{"formula": "ZrMoAl", "sg": "Amm2", "xc": "r2SCAN with spin-orbit coupling", "r2SCAN+SOC band gap [eV]": 0.00}